Calculated properties

monoclinic Ca3CuIrO6 (space group C2/c), T = 300 K by DFT (r2SCAN) => third-order anharmonic force in classically sampled thermal configurations as a percent of the harmonic force 16, four-phonon percentage of the total scattering rate of heat-carrying phonons 9, off-diagonal contribution to lattice thermal conductivity in percent 17
cubic perovskite BaNbO3 (space group Pm-3m), at 600 K by DFT (r2SCAN) => third-order anharmonic force in classically sampled thermal configurations as a percent of the harmonic force 18, four-phonon percentage of the total scattering rate of heat-carrying phonons 6, off-diagonal contribution to lattice thermal conductivity in percent 4
Ca2Fe2O7 (space group Imma), at 300 K by r2SCAN+U => third-order anharmonic force in classically sampled thermal configurations as a percent of the harmonic force 17, four-phonon percentage of the total scattering rate of heat-carrying phonons 13, off-diagonal contribution to lattice thermal conductivity in percent 23
Gd2NBr3 (space group P-1), at 600 K by r2SCAN+rVV10 => third-order anharmonic force in classically sampled thermal configurations as a percent of the harmonic force 23, four-phonon percentage of the total scattering rate of heat-carrying phonons 16, off-diagonal contribution to lattice thermal conductivity in percent 44
cubic CuFeCr4Se4S4 (space group F-43m), T = 300 K by DFT (r2SCAN) => third-order anharmonic force in classically sampled thermal configurations as a percent of the harmonic force 17, four-phonon percentage of the total scattering rate of heat-carrying phonons 7, off-diagonal contribution to lattice thermal conductivity in percent 2
TiPd4Al5 (space group P4/mmm), at 600 K by DFT (r2SCAN) => third-order anharmonic force in classically sampled thermal configurations as a percent of the harmonic force 29, four-phonon percentage of the total scattering rate of heat-carrying phonons 32, off-diagonal contribution to lattice thermal conductivity in percent 13
orthorhombic LaOS (space group Cmce), T = 300 K by DFT (r2SCAN) => third-order anharmonic force in classically sampled thermal configurations as a percent of the harmonic force 16, four-phonon percentage of the total scattering rate of heat-carrying phonons 5, off-diagonal contribution to lattice thermal conductivity in percent 4
orthorhombic GeO (space group Pmn21), T = 600 K by r2SCAN+rVV10 => third-order anharmonic force in classically sampled thermal configurations as a percent of the harmonic force 25, four-phonon percentage of the total scattering rate of heat-carrying phonons 23, off-diagonal contribution to lattice thermal conductivity in percent 3
BaYGe4N7 (space group P63mc), at 600 K by DFT (r2SCAN) => third-order anharmonic force in classically sampled thermal configurations as a percent of the harmonic force 20, four-phonon percentage of the total scattering rate of heat-carrying phonons 19, off-diagonal contribution to lattice thermal conductivity in percent 13
monoclinic KYBeF6 (space group P21/m), T = 300 K by DFT (r2SCAN) => third-order anharmonic force in classically sampled thermal configurations as a percent of the harmonic force 18
monoclinic Al3CrO6 (space group Pc), T = 600 K by r2SCAN+U => third-order anharmonic force in classically sampled thermal configurations as a percent of the harmonic force 15, four-phonon percentage of the total scattering rate of heat-carrying phonons 5, off-diagonal contribution to lattice thermal conductivity in percent 10
tetragonal AgCu2TaS4 (space group P-42m), T = 600 K by DFT (r2SCAN) => third-order anharmonic force in classically sampled thermal configurations as a percent of the harmonic force 27, four-phonon percentage of the total scattering rate of heat-carrying phonons 30, off-diagonal contribution to lattice thermal conductivity in percent 8
Na4Al3Ge3O12Cl sodalite, T = 600 K by DFT (r2SCAN) => third-order anharmonic force in classically sampled thermal configurations as a percent of the harmonic force 23, four-phonon percentage of the total scattering rate of heat-carrying phonons 21, off-diagonal contribution to lattice thermal conductivity in percent 23
tetragonal EuBi2O4Br (space group P4/mmm), T = 300 K by DFT (r2SCAN) => third-order anharmonic force in classically sampled thermal configurations as a percent of the harmonic force 15, four-phonon percentage of the total scattering rate of heat-carrying phonons 12, off-diagonal contribution to lattice thermal conductivity in percent 3
cubic TiFeIrGa (space group F-43m), T = 300 K by DFT (r2SCAN) => third-order anharmonic force in classically sampled thermal configurations as a percent of the harmonic force 12, four-phonon percentage of the total scattering rate of heat-carrying phonons 4, off-diagonal contribution to lattice thermal conductivity in percent 1
Sr2NdSbO6 (space group P21/c), at 600 K by DFT (r2SCAN) => third-order anharmonic force in classically sampled thermal configurations as a percent of the harmonic force 21, four-phonon percentage of the total scattering rate of heat-carrying phonons 20, off-diagonal contribution to lattice thermal conductivity in percent 36